Computed values

1. Ni₆GaGe (Fm3̄m, #225), (111) surface plane: RPBE adsorption energy of COOH by RPBE -0.66 eV, adsorption energy of HCOO by RPBE -0.87 eV, adsorption energy of COOH less that of HCOO by RPBE 0.21 eV